HSE06 hybrid DFT gives Al3B3Sb4As2 [P3m1] a formation energy of 0.14 eV/atom.
r2SCAN meta-GGA predicts that a F–B defect pair (FC–BSi) in 4H-carborundum has a transition level above valence band (+2/0) of 1.35 eV.
r2SCAN+rVV10 predicts that IrBi4Br2 [C2/m] has an electrons per atom (filled shells, Br 4p) of 5.4 and a band centre from the Fermi level (filled shells, Br 4p) of -3.97 eV.
r2SCAN meta-GGA predicts that β-disodium diuranate has a calculated least direct gap of 2.02 eV and a calculated band gap with spin-orbit coupling of 1.52 eV.
SevenNet-l3i5 (machine-learned potential) predicts that YZrIn2 [Fm-3m] has a lowest optical phonon at the zone centre (negative if imaginary) of 105.9 cm⁻¹.
DFT (PBEsol) gives HfRuIrAl [F-43m] a formation energy of -0.93 eV/atom.
r2SCAN meta-GGA predicts that V6FeCo [P4/mmm] has a site moments (Fe) of 1.82 μB and a site moments (Co) of -0.60 μB.
r2SCAN with HSE06 band edges gives a F-on-O substitution (FO) in MgHgO2 [R-3m] a unpaired electrons (charge +1) of 0.00, a unpaired electrons (charge 0) of 1 and a unpaired electrons (charge -1) of 0.00.
PET-OMat-S+D3(BJ) (machine-learned potential) gives BaAg2SnS2Se2 [C2] (+2% equibiaxial strain in (001), other strain components zero) a lowest optical phonon at the zone centre (negative if imaginary) of 40.56 cm⁻¹.
r2SCAN+DMFT at 600 K with a fixed double counting, paramagnetic predicts that Li6Ni2CuN3 [C2/m] has a paramagnet's gap by DMFT of 0.0 eV, a largest instantaneous local moment along one axis by DMFT of 1.07 μB and a paramagnet's largest lasting local moment along one axis by DMFT of 0.47 μB.
a dielectric-dependent hybrid + spin-orbit coupling gives the interface of β-AlIn0.25Ga0.75O3 with β-AlGaO3, strained to β-AlIn0.25Ga0.75O3 (001) (remark: this method failed a lab check: barrier for holes) a hole barrier from the first layer into the second of -0.041 eV.
r2SCAN+U+rVV10 gives Cu2GeF8 [C2/m] a nearest neighbours (Ge–F) of 1.80 Å and a nearest neighbours (Cu–F) of 1.85 Å.